{"compound": "Sb2AsTe2", "space_group": "C2/m", "method": "r2SCAN+rVV10", "cell volume V (Z = 4) [Å³]": 610.0}
{"compound": "La2IrO6", "space_group": "P-3", "method": "r2SCAN meta-GGA", "conventional cell volume (Z = 1) [Å³]": 112.8}
{"compound": "Zr4PtCu", "space_group": "I422", "method": "r2SCAN meta-GGA", "unit cell volume (12 atoms) [Å³]": 235.9}
{"compound": "Mo2Sn3Si", "space_group": "Fmm2", "method": "HSE06 hybrid DFT", "cell volume (24 atoms) [Å³]": 459.2}
{"compound": "LaCuSi3", "space_group": "I4mm", "method": "r2SCAN+rVV10", "volume of the unit cell [Å³]": 176.1, "number of atoms in the cell": 10, "volume per atom [Å³]": 17.61}
{"compound": "GdPd2Ga", "space_group": "Pnma", "method": "PBE+U", "cell volume V [Å³]": 303.5, "number of formula units Z": 4, "volume per atom [Å³]": 18.97}
{"compound": "Cd2HgS2Te", "space_group": "P3m1", "method": "DFT-LDA", "unit cell volume [Å³]": 161.2, "number of formula units Z": 1}
{"compound": "SnO2", "space_group": "C2/m", "method": "r2SCAN+rVV10", "cell volume V [Å³]": 227.2, "number of atoms in the cell": 18, "volume per atom [Å³]": 12.62}